Calculated properties

Task: estimate the r2SCAN+rVV10 result for the potassium copper selenide KCuSe (#14).
Answer: volume of the unit cell 291.4 Å³ and number of atoms in the cell 12

Q: What does r2SCAN meta-GGA give for AlCr4Se8 (F-43m)?
A: The volume of the unit cell is 1128 Å³ and the number of atoms in the cell is 52.

Q: What does r2SCAN meta-GGA give for intermetallic BaGa6 (#123)?
A: The volume of the unit cell (7 atoms) is 155.7 Å³.

Q: What does r2SCAN meta-GGA give for Ag2CuAl (P4mm)?
A: The volume of the unit cell is 60.56 Å³ and the number of atoms in the cell is 4.

Task: estimate the r2SCAN+rVV10 result for Ni3Pd (R-3m).
Answer: volume of the unit cell (hexagonal axes, 12 atoms) 141.1 Å³

Q: What does r2SCAN meta-GGA give for intermetallic Cu3Ag3Zn2 (#38)?
A: The volume of the unit cell is 228.6 Å³ and the number of atoms in the cell is 16.

Task: estimate the r2SCAN meta-GGA result for the cadmium aluminum tin oxide CdAl2SnO6 (#187).
Answer: volume of the unit cell (Z = 1) 123.2 Å³ and volume per atom 12.32 Å³

Q: What does r2SCAN meta-GGA give for intermetallic LaMgRh (#62)?
A: The volume of the unit cell (24 atoms) is 541.9 Å³ and the volume per atom is 22.58 Å³.

Task: estimate the r2SCAN+U result for BaVO3 (I4/mcm).
Answer: volume of the unit cell 248.6 Å³ and number of formula units Z 4

Q: What does r2SCAN+rVV10 give for Rb2Bi2O5 (P4/mmm)?
A: The volume of the unit cell is 161.6 Å³ and the number of atoms in the cell is 9.

Task: estimate the DFT (PBEsol) result for Ga2Al2PSb2As (#5).
Answer: volume of the unit cell 398.0 Å³, number of atoms in the cell 16 and volume per atom 24.88 Å³

Task: estimate the r2SCAN+U+rVV10 result for the cobalt tin tungsten oxide CoSnWO6 (#102).
Answer: volume of the unit cell 203.9 Å³ and number of atoms in the cell 18

Task: estimate the r2SCAN meta-GGA result for MgRhPdZn (F-43m).
Answer: volume of the unit cell 227.0 Å³ and number of atoms in the cell 16

Task: estimate the r2SCAN meta-GGA result for intermetallic CsRb3Au4 (#229).
Answer: volume of the unit cell 572.2 Å³ and number of formula units Z 2

Q: What does r2SCAN meta-GGA give for intermetallic TiPtCuAl3 (#38)?
A: The volume of the unit cell is 173.6 Å³ and the number of formula units Z is 2.

Q: What does r2SCAN meta-GGA give for UBN (#63)?
A: The volume of the unit cell (Z = 4) is 142.9 Å³ and the volume per atom is 11.91 Å³.

Q: What does DFT (PBEsol) give for KHg2BSe2S2 (#31)?
A: The volume of the unit cell is 372.9 Å³ and the number of formula units Z is 2.

Q: What does r2SCAN+rVV10 give for TlOCl (thallium oxychloride) (#166)?
A: The volume of the unit cell (hexagonal axes) is 338.4 Å³, the number of formula units Z is 6 and the volume per atom is 18.80 Å³.

Task: estimate the DFT (PBEsol) result for intermetallic Pt2PdAl (#69).
Answer: volume of the unit cell (Z = 8) 462.2 Å³ and volume per atom 14.45 Å³

Task: estimate the r2SCAN meta-GGA result for Li2MnSiSe4 (#31).
Answer: volume of the unit cell 373.9 Å³, number of atoms in the cell 16 and volume per atom 23.37 Å³

Task: estimate the r2SCAN meta-GGA result for Ca(BH4)2 (calcium borohydride) (#8).
Answer: volume of the unit cell 218.0 Å³ and number of formula units Z 2

Task: estimate the r2SCAN meta-GGA result for TaWB2O8 (#119).
Answer: volume of the unit cell 212.6 Å³ and number of atoms in the cell 24

Q: What does DFT (PBE) give for Al2SbBi (I-42d)?
A: The volume of the unit cell (Z = 4) is 507.0 Å³.

Q: What does PET-MAD-S 1.6 (machine-learned potential) give for the barium copper silver germanide Ba2CuAgGe6 (#38)?
A: The volume of the unit cell is 442.3 Å³ and the number of atoms in the cell is 20.